DFT results

formula; symmetry; functional; result; measured
NaMnZrS3; Cmcm, No. 63; DFT-r2SCAN; "energy above hull 76 meV/atom; cohesive energy 4.61 eV/atom; states at Fermi level 0.24 per eV per atom; unenhanced Sommerfeld coefficient 3.36 mJ/(mol K²); density 3.59 g/cm³"; -
Sc3Ni7B2; P6_3/mmc, No. 194; DFT-r2SCAN; "energy above hull 0.0 meV/atom; cohesive energy 5.30 eV/atom; states at Fermi level 0.48 per eV per atom; unenhanced Sommerfeld coefficient 13.6 mJ/(mol K²); density 6.59 g/cm³"; -
PtSi2; C2/m, No. 12; DFT-r2SCAN; "energy above hull 128 meV/atom; cohesive energy 5.34 eV/atom; states at Fermi level 0.17 per eV per atom; unenhanced Sommerfeld coefficient 1.23 mJ/(mol K²); density 8.87 g/cm³; formation energy with spin-orbit coupling -0.324 eV/atom"; -
Ag15InGa4; P4/mmm; DFT-r2SCAN; "energy above hull 36 meV/atom; cohesive energy 2.83 eV/atom; states at Fermi level 0.29 per eV per atom; unenhanced Sommerfeld coefficient 13.6 mJ/(mol K²); density 9.70 g/cm³"; -
Nb5RuPt4; P4/mmm, No. 123; DFT-r2SCAN; "energy above hull 41 meV/atom; cohesive energy 6.71 eV/atom; states at Fermi level 0.76 per eV per atom; unenhanced Sommerfeld coefficient 17.9 mJ/(mol K²); density 13.89 g/cm³; formation energy with spin-orbit coupling -0.583 eV/atom"; -
GdV(PO4)2; C2, No. 5; r²SCAN+U; "isochoric heat capacity (50 K) 28 J/(mol K); isochoric heat capacity (100 K) 78 J/(mol K); isochoric heat capacity (200 K) 151 J/(mol K); isochoric heat capacity (298 K) 196 J/(mol K); isochoric heat capacity (600 K) 259 J/(mol K); isochoric heat capacity (1000 K) 283 J/(mol K)"; -
Ba4Sb2F; I4/mmm, No. 139; r²SCAN+rVV10; "energy above hull 75 meV/atom; cohesive energy 3.99 eV/atom; states at Fermi level 0.73 per eV per atom; unenhanced Sommerfeld coefficient 12.11 mJ/(mol K²); density 5.29 g/cm³; formation energy with spin-orbit coupling -1.792 eV/atom"; -
cotunnite-type CaF2; -; DFT-r2SCAN; "isochoric heat capacity (50 K) 8.7 J/(mol K); isochoric heat capacity (100 K) 30.3 J/(mol K); isochoric heat capacity (200 K) 56.1 J/(mol K); isochoric heat capacity (298 K) 65.1 J/(mol K); isochoric heat capacity (600 K) 72.3 J/(mol K); isochoric heat capacity (1000 K) 73.8 J/(mol K)"; CaF2 (Fm-3m): heat capacity 16 cal/(mol K) (273 to 303 K, average over range)